Calculated properties

crystal, space group, case, method, Sommerfeld coefficient γ [mJ/(mol K²)]
TaCo2Al, Fm-3m, -2.25% biaxial strain in the (001) plane, PBEsol+DMFT, 22.912
HfZrVTe6, R3, -, PBEsol+DMFT, 72.846